Within r2SCAN, post-perovskite IrNaO3 is found to have an E_form of -1.19 eV/atom.